Computed values

## TlAgSc2Te4 in Cmcm
HSE06 results
total magnetic moment: 0.00 μB/formula unit